First-principles data

[r²SCAN] tetragonal NbMnH in P4/nmm: calculated density = 6.83 g/cm^3, decomposition energy (negative if stable) = 97 meV/atom, cohesive energy = 4.09 eV per atom, DOS at the Fermi level = 0.36 per eV per atom
[HSE] calcite-type indium(III) borate: computed E_gap = 4.70 eV; vs measured: band gap 5.3 eV (calcite type, powder)
[r2SCAN+rVV10] cubic Cs2AgCuCl6 in Fm-3m: calculated density = 4.33 g/cm^3, cohesive energy = 3.11 eV per atom, DOS at the Fermi level = 0.285 per eV per atom
[r²SCAN] rhombohedral GdYZr3N5 in R3m: calculated density = 7.49 g/cm^3, cohesive energy = 6.82 eV per atom, DOS at the Fermi level = 0.28 per eV per atom
[r2SCAN, from the optical spectrum] orthorhombic ThW2SiC in Cmcm: Drude plasma frequency = 3.23 eV
[r²SCAN] hexagonal Lu3CuZn2In3 in P-62m: calculated density = 9.55 g/cm^3, cohesive energy = 3.48 eV per atom, DOS at the Fermi level = 0.36 per eV per atom
[r²SCAN] Dy4Ir7Sn6 in I4mm: E_f = -0.59 eV per atom
[GGA-PBEsol] tetragonal BeZnTe2 in P-4m2: shear modulus (VRH average) = 30.48 GPa, aggregate Young's modulus Y (VRH) = 77.21 GPa, maximum zone-centre phonon frequency ω_max of the modelled cell = 471.9 cm^-1, alloy formation enthalpy from the F-43m parent compounds ZnTe and BeTe = 18.57 meV/atom, Poisson's ratio (Hill) = 0.267, polycrystalline P-wave velocity = 4.178 km s⁻¹
[GGA-PBE] cubic GdFeF6 in Fm-3m: largest atomic magnetic moment = 6.76 Bohr magnetons, saturation magnetization = 0.16 T
[r2SCAN+rVV10] orthorhombic Cs2LiAsO4 in Cmc21: E_f = -2.00 eV per atom
[MACE-MPA-0 (machine-learned potential)] orthorhombic OsB2 in Pmmn, +2.4% biaxial strain in the (010) plane: strain energy E_s = 17.47 meV/atom, direction-averaged in-plane stress σ_ip (positive for tension) = 12.41 GPa
[r2SCAN+rVV10] hexagonal MnCoAs in P-62m: calculated density = 8.05 g/cm^3, decomposition energy (negative if stable) = 44 meV/atom, cohesive energy = 4.14 eV per atom, DOS at the Fermi level = 0.49 per eV per atom
[r²SCAN] tetragonal GdU2SbO4 in P4/mmm: cell volume per atom = 17.1 Å³ per atom
[the RPA on the volume (on PBEsol's orbitals)] monoclinic BeB2C2 in Cc: volume in the random-phase approximation = 7.87 Å³ per atom
[r²SCAN] rhombohedral yttrium sesquioxide in R-3c: r2SCAN-calculated ε_inf = 3.86; vs measured: Y2O3 (Ia-3): electronic permittivity 3.64
[r²SCAN] RuTi2C2N in P-3m1: computed E_gap = 0.00 eV